formula; symmetry; system; lab value; functional; remark; result
Co1 Ni1 Sc1 Ti1; F-43m; -; -; r2SCAN; -; "energy above hull 113 meV/atom; cohesive energy 4.85 eV/atom; states at Fermi level 0.97 per eV per atom; unenhanced Sommerfeld coefficient 9.16 mJ/(mol K²); density 6.01 g/cm³"
CsZr2(PO4)3; R-3c; -; -; r2SCAN; -; "vibrational entropy (50 K) 32 J/(mol K); vibrational entropy (100 K) 99 J/(mol K); vibrational entropy (200 K) 229 J/(mol K); vibrational entropy (298 K) 337 J/(mol K); vibrational entropy (600 K) 580 J/(mol K); vibrational entropy (1000 K) 788 J/(mol K)"
YbFe5P3; Pnma; -; -; r2SCAN; -; "energy above hull 0.0 meV/atom; cohesive energy 4.54 eV/atom; states at Fermi level 0.50 per eV per atom; unenhanced Sommerfeld coefficient 10.71 mJ/(mol K²); density 7.64 g/cm³; formation energy with spin-orbit coupling -0.606 eV/atom"
Ti3NiS6; R-3; -; Ni0.3333TiS2 (alloy): Sommerfeld coefficient 10 mJ/(mol K²); PBEsol+DMFT; -; electronic heat capacity coefficient γ 12.79 mJ/(mol K²)
InGa6Al; Amm2; -; -; r2SCAN; -; "energy above hull 139 meV/atom; cohesive energy 2.74 eV/atom; states at Fermi level 0.43 per eV per atom; unenhanced Sommerfeld coefficient 8.08 mJ/(mol K²); density 6.11 g/cm³"
Bi2 Cu1 Ir1 O8; Cmmm; -; -; r2SCAN+U; -; "energy above hull 68 meV/atom; states at Fermi level 0.18 per eV per atom; unenhanced Sommerfeld coefficient 4.9 mJ/(mol K²); density 8.96 g/cm³; formation energy with spin-orbit coupling -0.867 eV/atom"
EuMnBi2; I4/mmm; -; -; r2SCAN+rVV10; -; "energy above hull 5 meV/atom; cohesive energy 3.33 eV/atom; states at Fermi level 0.21 per eV per atom; unenhanced Sommerfeld coefficient 2.00 mJ/(mol K²); density 9.18 g/cm³; formation energy with spin-orbit coupling -0.577 eV/atom"
C1 Ru1; Immm; -; -; PBEsol+DMFT; -; electronic heat capacity coefficient γ 2.674 mJ/(mol K²)
HfTi2Ru; Immm; -; -; r2SCAN; -; "energy above hull 6 meV/atom; cohesive energy 5.94 eV/atom; states at Fermi level 1.00 per eV per atom; unenhanced Sommerfeld coefficient 9.44 mJ/(mol K²); density 9.17 g/cm³; formation energy with spin-orbit coupling -0.437 eV/atom"
glassy La18.5Hf14.8Bi3.7O63; -; -; -; r2SCAN+rVV10; a learned potential made the glass; "vibrational entropy at 300 K 2.95 k_B per atom; zero-point energy 55.9 meV/atom"
CaBe(PO4)F; P21/c; -; -; r2SCAN; -; "vibrational entropy (50 K) 4.8 J/(mol K); vibrational entropy (100 K) 24.0 J/(mol K); vibrational entropy (200 K) 73.6 J/(mol K); vibrational entropy (298 K) 117.6 J/(mol K); vibrational entropy (600 K) 224.0 J/(mol K); vibrational entropy (1000 K) 316.0 J/(mol K)"
Nb1 Ti3 (010) surface; Amm2; 6.3 Å thin film; -; PBEsol+DMFT; -; electronic heat capacity coefficient γ 22.436 mJ/(mol K²)
L12 NbRu3; Pm-3m; -; -; r2SCAN; -; "vibrational entropy (50 K) 9.6 J/(mol K); vibrational entropy (100 K) 42.4 J/(mol K); vibrational entropy (200 K) 98.0 J/(mol K); vibrational entropy (298 K) 135.2 J/(mol K); vibrational entropy (600 K) 203.2 J/(mol K); vibrational entropy (1000 K) 253.6 J/(mol K)"
Cu1 F6 Ti1; P-1; -; -; r2SCAN; -; "isochoric heat capacity (50 K) 32.8 J/(mol K); isochoric heat capacity (100 K) 81.6 J/(mol K); isochoric heat capacity (200 K) 138.4 J/(mol K); isochoric heat capacity (298 K) 164.8 J/(mol K); isochoric heat capacity (600 K) 188.8 J/(mol K); isochoric heat capacity (1000 K) 196.0 J/(mol K)"
Mg2 Ti3; C2/m; -; -; PET-OMat, harmonic, at constant volume, on a structure that the potential relaxed and DFT didn't; -; harmonic heat capacity at 298 K by a learned potential 117.0 J/(mol K)
Mg2 Mn1 Sc2; I4/mmm; -; -; PBEsol+DMFT; -; electronic heat capacity coefficient γ 19.660 mJ/(mol K²)